DFT results

V3Pd2 (I4/mmm), substitutional titanium impurity at the vanadium site (Ti_V) (13-fold site), 1 in 15 by PBEsol → near-Fermi-level density of states (DOS, window half-width ≈ 0.4 eV) 0.900 states/eV per atom
chalcopyrite CdSiSb2 by r²SCAN+rVV10 → mean onsite force constant of the cadmium atoms 84 N/m, mean onsite force constant of the silicon atoms 162 N/m, mean onsite force constant of the antimony atoms 142 N/m
TiPdPtGa (I-4m2) by r2SCAN → density of states at the Fermi level with spin-orbit coupling 0.33 per eV per atom
Ca2Mn3O8 (C2/m) by r²SCAN+U → density ρ 4.13 g cm⁻³, E_hull (compound itself excluded from the hull) -53 meV/atom